Calculated properties

| Crystal | Space group | System | Method | Result |
|---|---|---|---|---|
| K2Ca2Ge2O7 | No. 162 | - | DFT (r2SCAN) | 2p orbital population per O atom (occupied states) 5.2; normalized first moment of the occupied O 2p projected density of states about the VBM -1.40 eV |
| Nb2MoCo | P4/mmm | +2.4% uniaxial strain along [001] | DFT (r2SCAN) | ⟨ε_⊥⟩ -0.619 % |